First-principles data

- YSbI<sub>6</sub> in C2: r2SCAN+rVV10 nearest-neighbour Sb–I distance 3.02 angstrom, nearest-neighbour Y–I distance 3.02 angstrom
- La<sub>3</sub>EuZr<sub>4</sub>O<sub>14</sub> in R-3m: r2SCAN nearest-neighbour Zr–O distance 2.10 angstrom, nearest-neighbour Eu–O distance 2.26 angstrom, nearest-neighbour La–O distance 2.36 angstrom
- NaScGe2O6 pyroxene: r2SCAN nearest-neighbour Ge–O distance 1.72 angstrom, nearest-neighbour Sc–O distance 2.02 angstrom, nearest-neighbour Na–O distance 2.47 angstrom
- K<sub>4</sub>Np<sub>3</sub>VS<sub>8</sub> in R-3m: r2SCAN+rVV10 nearest-neighbour V–S distance 2.66 angstrom, nearest-neighbour Np–S distance 2.77 angstrom, nearest-neighbour K–S distance 3.13 angstrom
- Ba<sub>12</sub>Pd<sub>6</sub>Bi in Im-3: r2SCAN first-neighbor distance r(Pd–Pd) 2.75 angstrom, nearest-neighbour Ba–Pd distance 3.14 angstrom, nearest-neighbour Ba–Bi distance 4.11 angstrom
- Ca<sub>2</sub>Rh<sub>4</sub>AlSi<sub>3</sub> in P-4m2: r2SCAN nearest-neighbour Rh–Si distance 2.39 angstrom, nearest-neighbour Rh–Al distance 2.46 angstrom, nearest-neighbour Ca–Rh distance 3.13 angstrom
- L21 Pd<sub>2</sub>HfGa: r2SCAN nearest-neighbour Pd–Ga distance 2.76 angstrom, nearest-neighbour Pd–Hf distance 2.76 angstrom
- Nb<sub>15</sub>W in Cmmm: r2SCAN nearest-neighbour Nb–W distance 2.80 angstrom, first-neighbor distance r(Nb–Nb) 2.82 angstrom
- MnScWO6 in P42nm: r2SCAN+U nearest-neighbour W–O distance 1.84 angstrom, nearest-neighbour Mn–O distance 1.94 angstrom, nearest-neighbour Sc–O distance 2.06 angstrom
- LaRu in Pnma: r2SCAN first-neighbor distance r(Ru–Ru) 2.39 angstrom, nearest-neighbour La–Ru distance 2.90 angstrom
- MgPd<sub>5</sub>In<sub>2</sub> in I4/mmm: r2SCAN nearest-neighbour Pd–In distance 2.73 angstrom, nearest-neighbour Mg–Pd distance 2.77 angstrom, first-neighbor distance r(Pd–Pd) 2.77 angstrom
- BaRh<sub>4</sub>P<sub>2</sub> in P4<sub>2</sub>/mnm: r2SCAN nearest-neighbour Rh–P distance 2.40 angstrom, nearest-neighbour Ba–P distance 3.00 angstrom
- BaSrNb4O12 in P4/mmm: r2SCAN nearest-neighbour Nb–O distance 1.97 angstrom, nearest-neighbour Sr–O distance 2.77 angstrom, nearest-neighbour Ba–O distance 2.81 angstrom
- ErPaV2O8 in I-4: r2SCAN nearest-neighbour V–O distance 1.80 angstrom, nearest-neighbour Pa–O distance 2.25 angstrom, nearest-neighbour Er–O distance 2.29 angstrom
- SrCaIrO<sub>6</sub> in P-31c: r2SCAN nearest-neighbour Ir–O distance 1.87 angstrom, nearest-neighbour Ca–O distance 2.30 angstrom, nearest-neighbour Sr–O distance 2.51 angstrom
- Ti<sub>6</sub>FeRu in I4/mmm: r2SCAN nearest-neighbour Ti–Fe distance 2.61 angstrom, nearest-neighbour Ti–Ru distance 2.61 angstrom, first-neighbor distance r(Ti–Ti) 2.83 angstrom
- CaFeIrC<sub>2</sub> in Cm: r2SCAN nearest-neighbour Fe–C distance 1.88 angstrom, nearest-neighbour Ir–C distance 2.00 angstrom, nearest-neighbour Ca–C distance 2.74 angstrom
- Hf<sub>4</sub>Al<sub>3</sub>C<sub>6</sub> in P6<sub>3</sub>/mmc: r2SCAN nearest-neighbour Al–C distance 1.91 angstrom, nearest-neighbour Hf–C distance 2.26 angstrom
- BaBe<sub>2</sub>MnF<sub>8</sub> in C2/m: r2SCAN+U nearest-neighbour Be–F distance 1.51 angstrom, nearest-neighbour Mn–F distance 2.05 angstrom, nearest-neighbour Ba–F distance 2.65 angstrom
- AuPClF<sub>3</sub> in Pnma: r2SCAN+rVV10 nearest-neighbour P–F distance 1.54 angstrom, nearest-neighbour Au–P distance 2.18 angstrom, nearest-neighbour Au–Cl distance 2.30 angstrom
- C11H8Cl3HgN3O in P-1: r2SCAN+rVV10 nearest-neighbour N–H distance 1.02 angstrom, nearest-neighbour C–H distance 1.08 angstrom, nearest-neighbour C–O distance 1.23 angstrom, nearest-neighbour C–N distance 1.33 angstrom, first-neighbor distance r(C–C) 1.38 angstrom, nearest-neighbour C–Cl distance 1.74 angstrom
- Cs<sub>3</sub>PaPu<sub>2</sub>S<sub>6</sub> in C2/m: r2SCAN+rVV10 nearest-neighbour Pa–S distance 2.76 angstrom, nearest-neighbour Pu–S distance 2.85 angstrom, nearest-neighbour Cs–S distance 3.46 angstrom
- La<sub>2</sub>Ni<sub>7</sub>Al<sub>3</sub> in P2/m: r2SCAN nearest-neighbour Ni–Al distance 2.45 angstrom, first-neighbor distance r(Ni–Ni) 2.49 angstrom, nearest-neighbour La–Ni distance 2.81 angstrom
- Sc3HfC2S2 in P3m1: r2SCAN nearest-neighbour Hf–C distance 2.29 angstrom, nearest-neighbour Sc–C distance 2.30 angstrom, nearest-neighbour Sc–S distance 2.62 angstrom, nearest-neighbour Hf–S distance 2.64 angstrom
- PuCdPN in R-3m: r2SCAN nearest-neighbour Pu–N distance 2.14 angstrom, nearest-neighbour Cd–P distance 2.52 angstrom
- PrGa<sub>2</sub> in P6/mmm: r2SCAN first-neighbor distance r(Ga–Ga) 2.46 angstrom, nearest-neighbour Pr–Ga distance 3.29 angstrom
- La<sub>2</sub>Cu<sub>5</sub>Ga in Cmcm: r2SCAN first-neighbor distance r(Cu–Cu) 2.42 angstrom, nearest-neighbour Cu–Ga distance 2.50 angstrom, nearest-neighbour La–Cu distance 2.94 angstrom
- NbMnCo<sub>2</sub> in Fm-3m: r2SCAN nearest-neighbour Mn–Co distance 2.58 angstrom, nearest-neighbour Nb–Co distance 2.58 angstrom
- BaGe2P2 in P42mc: r2SCAN nearest-neighbour Ge–P distance 2.32 angstrom, nearest-neighbour Ba–P distance 3.34 angstrom
- Cs<sub>2</sub>AcPu<sub>2</sub>O<sub>7</sub> in P1: r2SCAN nearest-neighbour Pu–O distance 1.96 angstrom, nearest-neighbour Ac–O distance 2.62 angstrom, nearest-neighbour Cs–O distance 3.05 angstrom
- Mg<sub>8</sub>Au<sub>2</sub>Sn in Cm: r2SCAN nearest-neighbour Mg–Au distance 2.73 angstrom, nearest-neighbour Mg–Sn distance 2.88 angstrom
- Sc<sub>4</sub>Sn<sub>2</sub>CN in P-3m1: r2SCAN nearest-neighbour Sc–N distance 2.26 angstrom, nearest-neighbour Sc–C distance 2.28 angstrom, nearest-neighbour Sc–Sn distance 3.08 angstrom